{"formula": "HfP2Se6", "sg": "R3", "xc": "r²SCAN+rVV10", "bulk modulus K [GPa]": 19}
{"formula": "MnCu4In", "sg": "F-43m", "case": "↑↑↓↓ spin order", "xc": "PBEsol", "remark": "doubtful", "energy relative to the ferromagnetically initialized state [meV per Mn atom]": 58.44}
{"formula": "Mn3Bi2Se2", "sg": "C2/m", "xc": "r2SCAN", "Mn 3d partial density of states at the Fermi level per eV per Mn atom": 0.16, "Bi 6s partial density of states at the Fermi level per eV per Bi atom": 0.007, "Bi 6p partial density of states at the Fermi level per eV per Bi atom": 0.49, "Se 4p partial density of states at the Fermi level per eV per Se atom": 0.22}
{"formula": "SrGeN2", "sg": "C2/c", "case": "for T = 600 K", "xc": "r2SCAN", "phonon frequency at 50% of cumulative κ_lat (grain size 100 nm) [cm-1]": 93, "phonon frequency at 90% of cumulative κ_lat (grain size 100 nm) [cm-1]": 317}
{"formula": "LaYAl2O6", "sg": "Imm2", "case": "at 9 GPa", "xc": "r2SCAN", "first-shell La bond distance (max.) [Å]": 2.906, "(V − V_0)/V_0 [%]": -3.950}
{"formula": "amorphous Ge–Te–Se (44 at.% Ge, 45 at.% Te and 11 at.% Se)", "xc": "r²SCAN+rVV10", "remark": "a learned potential made the glass; this method failed its lab check; its conductivities tend to be low", "harmonic (Allen-Feldman) thermal conductivity at 600 K [W m⁻¹ K⁻¹]": 0.157}
{"formula": "Bi3SbTe6", "sg": "R-3m", "case": "O substituting for Te (O_Te), 6c site (0, 0, 0.21), most favorable growth conditions for this defect", "xc": "r²SCAN+rVV10 with HSE06 band edges", "formation energy at the VBM for charge state 0 [eV]": 1.48, "formation energy at the VBM for charge state -1 [eV]": 2.38, "formation energy at the VBM for charge state -2 [eV]": 3.32}
{"formula": "TaNb2Mo5", "sg": "I4/mmm", "case": "neutral Mo-on-Nb antisite (Mo_Nb), supercell of 32 atoms", "xc": "PBEsol", "DOS within ~0.4 eV of E_F [states/eV per atom]": 0.549}
{"formula": "LaPdGa5", "sg": "P4/mmm", "xc": "r2SCAN", "electron occupation of the 4s subshell per gallium atom": 1.2, "centroid of the occupied Ga 4s PDOS (E_F = 0) [eV]": -6.12, "electron occupation of the 4p subshell per gallium atom": 1.9, "centroid of the occupied Ga 4p PDOS (E_F = 0) [eV]": -3.33}
{"formula": "MoSi2(110)–1L ZrSe3 interface", "xc": "r²SCAN+rVV10", "remark": "the sheet didn't stay whole", "energy per unit area to separate the interface into unrelaxed slabs [J m-2]": 1.49, "interfacial separation d_int [Å]": 2.66, "contact work function [eV]": 4.19, "vacuum level shift on adding the 2D layer [eV]": 0.792}
{"formula": "Sn2SeS", "sg": "Pmc21", "xc": "r²SCAN+rVV10", "energy above hull (E_hull) [meV atom⁻¹]": 5, "E_coh [eV atom⁻¹]": 3.67, "ρ [g cm⁻³]": 5.57, "SOC-corrected formation energy [eV atom⁻¹]": -0.485}
{"formula": "K5BrCl4", "sg": "R-3m", "xc": "r²SCAN+rVV10", "average volume of potassium atoms by Bader partitioning [Å3]": 21.4, "average volume of bromine atoms by Bader partitioning [Å3]": 45.9, "average volume of chlorine atoms by Bader partitioning [Å3]": 39.6}